Computed values

## Ti4AlC2Se in P-6m2
r2SCAN results
remark: metallic, and in good metals electrons carry most of the heat
Wiedemann–Franz electronic thermal conductivity at room temperature: 42 W m-1 K-1
Pugh ratio (K/G): 1.23
longitudinal speed of sound: 8.13 km s⁻¹
transverse speed of sound: 5.07 km s⁻¹
mean sound velocity vm: 5.59 km s⁻¹
characteristic Debye temperature Θ: 696 K
minimum lattice contribution to the thermal conductivity: 1.8 W m-1 K-1

## tetragonal Gd1 Ni2 P2 in I4/mmm
r2SCAN results
remark: metallic, and in good metals electrons carry most of the heat
electronic thermal conductivity at room temperature from the Wiedemann–Franz law (PBEsol): 39 W m-1 K-1
Pugh ratio (K/G): 1.66
longitudinal speed of sound: 5.88 km s⁻¹
transverse speed of sound: 3.40 km s⁻¹
mean sound velocity vm: 3.77 km s⁻¹
characteristic Debye temperature Θ: 465 K
minimum lattice contribution to the thermal conductivity: 1.2 W m-1 K-1

## cubic PdSe₂ (palladium diselenide) in Pa3̄
r2SCAN results
remark: metallic, and in good metals electrons carry most of the heat
Wiedemann–Franz electronic thermal conductivity at room temperature: 10 W m-1 K-1
Pugh ratio (K/G): 6.65
longitudinal speed of sound: 3.89 km s⁻¹
transverse speed of sound: 1.38 km s⁻¹
mean sound velocity vm: 1.56 km s⁻¹
characteristic Debye temperature Θ: 171 K
minimum lattice contribution to the thermal conductivity: 0.50 W m-1 K-1

## orthorhombic Cu1 Sn1 Zr1 in Pnma
r2SCAN results
remark: metallic, and in good metals electrons carry most of the heat
Wiedemann–Franz electronic thermal conductivity at room temperature: 23 W m-1 K-1
Pugh ratio (K/G): 2.15
longitudinal speed of sound: 4.93 km s⁻¹
transverse speed of sound: 2.64 km s⁻¹
mean sound velocity vm: 2.95 km s⁻¹
characteristic Debye temperature Θ: 331 K
minimum lattice contribution to the thermal conductivity: 0.81 W m-1 K-1

## hexagonal Ga1 Rh1 Th1 in P6̄2m
r2SCAN results
remark: metallic, and in good metals electrons carry most of the heat
Wiedemann–Franz electronic thermal conductivity at room temperature: 15 W m-1 K-1
Pugh ratio (K/G): 3.09
longitudinal speed of sound: 4.06 km s⁻¹
transverse speed of sound: 1.93 km s⁻¹
mean sound velocity vm: 2.17 km s⁻¹
characteristic Debye temperature Θ: 237 K
minimum lattice contribution to the thermal conductivity: 0.59 W m-1 K-1

## tetragonal Al1 Au1 Ca1 in P4/nmm
r2SCAN results
remark: metallic, and in good metals electrons carry most of the heat
Wiedemann–Franz electronic thermal conductivity at room temperature: 50 W m-1 K-1
Pugh ratio (K/G): 2.11
longitudinal speed of sound: 4.02 km s⁻¹
transverse speed of sound: 2.17 km s⁻¹
mean sound velocity vm: 2.42 km s⁻¹
characteristic Debye temperature Θ: 257 K
minimum lattice contribution to the thermal conductivity: 0.59 W m-1 K-1

## orthorhombic Al1 Ir1 Rh1 Y2 in Imm2
r2SCAN results
remark: metallic, and in good metals electrons carry most of the heat
Wiedemann–Franz electronic thermal conductivity at room temperature: 18 W m-1 K-1
Pugh ratio (K/G): 3.09
longitudinal speed of sound: 4.57 km s⁻¹
transverse speed of sound: 2.17 km s⁻¹
mean sound velocity vm: 2.45 km s⁻¹
characteristic Debye temperature Θ: 268 K
minimum lattice contribution to the thermal conductivity: 0.67 W m-1 K-1

## tetragonal Au1 In3 Ti4 in P4/mmm
r2SCAN results
remark: metallic, and in good metals electrons carry most of the heat
Wiedemann–Franz electronic thermal conductivity at room temperature: 24 W m-1 K-1
Pugh ratio (K/G): 1.71
longitudinal speed of sound: 4.85 km s⁻¹
transverse speed of sound: 2.78 km s⁻¹
mean sound velocity vm: 3.09 km s⁻¹
characteristic Debye temperature Θ: 348 K
minimum lattice contribution to the thermal conductivity: 0.83 W m-1 K-1

## cubic Al1 Sc3 in Pm3̄m
r2SCAN results
remark: metallic, and in good metals electrons carry most of the heat
Wiedemann–Franz electronic thermal conductivity at room temperature: 16 W m-1 K-1
Pugh ratio (K/G): 1.44
longitudinal speed of sound: 6.39 km s⁻¹
transverse speed of sound: 3.84 km s⁻¹
mean sound velocity vm: 4.25 km s⁻¹
characteristic Debye temperature Θ: 452 K
minimum lattice contribution to the thermal conductivity: 1.0 W m-1 K-1

## tetragonal Au4 Pd2 Sr1 in I4/mmm
r2SCAN results
remark: metallic, and in good metals electrons carry most of the heat
Wiedemann–Franz electronic thermal conductivity at room temperature: 51 W m-1 K-1
Pugh ratio (K/G): 3.46
longitudinal speed of sound: 3.45 km s⁻¹
transverse speed of sound: 1.58 km s⁻¹
mean sound velocity vm: 1.78 km s⁻¹
characteristic Debye temperature Θ: 198 K
minimum lattice contribution to the thermal conductivity: 0.51 W m-1 K-1

## tetragonal N1 Sc2 Si2 Y2 in I4/mmm
r2SCAN results
remark: metallic, and in good metals electrons carry most of the heat
Wiedemann–Franz electronic thermal conductivity at room temperature: 6.8 W m-1 K-1
Pugh ratio (K/G): 1.49
longitudinal speed of sound: 6.87 km s⁻¹
transverse speed of sound: 4.09 km s⁻¹
mean sound velocity vm: 4.53 km s⁻¹
characteristic Debye temperature Θ: 499 K
minimum lattice contribution to the thermal conductivity: 1.1 W m-1 K-1

## hexagonal Au1 Ti1 Zn4 in P6/mmm
r2SCAN results
remark: metallic, and in good metals electrons carry most of the heat
Wiedemann–Franz electronic thermal conductivity at room temperature: 32 W m-1 K-1
Pugh ratio (K/G): 2.48
longitudinal speed of sound: 4.40 km s⁻¹
transverse speed of sound: 2.25 km s⁻¹
mean sound velocity vm: 2.52 km s⁻¹
characteristic Debye temperature Θ: 305 K
minimum lattice contribution to the thermal conductivity: 0.81 W m-1 K-1

## orthorhombic Nb1 Si1 Ta1 in Fmmm
r2SCAN results
remark: metallic, and in good metals electrons carry most of the heat
Wiedemann–Franz electronic thermal conductivity at room temperature: 18 W m-1 K-1
Pugh ratio (K/G): 1.85
longitudinal speed of sound: 5.98 km s⁻¹
transverse speed of sound: 3.35 km s⁻¹
mean sound velocity vm: 3.73 km s⁻¹
characteristic Debye temperature Θ: 440 K
minimum lattice contribution to the thermal conductivity: 1.1 W m-1 K-1

## hexagonal Ga1 Pd2 Zr1 in P6₃/mmc
r2SCAN results
remark: metallic, and in good metals electrons carry most of the heat
Wiedemann–Franz electronic thermal conductivity at room temperature: 26 W m-1 K-1
Pugh ratio (K/G): 3.16
longitudinal speed of sound: 5.00 km s⁻¹
transverse speed of sound: 2.36 km s⁻¹
mean sound velocity vm: 2.66 km s⁻¹
characteristic Debye temperature Θ: 307 K
minimum lattice contribution to the thermal conductivity: 0.82 W m-1 K-1

## orthorhombic Al3 Pd5 in Pbam, at 300 K
r2SCAN results
remark: metallic, and in good metals electrons carry most of the heat; the lattice part leaves out scattering by electrons, so may be too high
Wiedemann–Franz electronic thermal conductivity at room temperature: 33 W m-1 K-1
lattice thermal conductivity (κl) along [100]: 3.2 W m-1 K-1
κph ∥ b: 2.6 W m-1 K-1
c-axis phonon thermal conductivity kph: 3.0 W m-1 K-1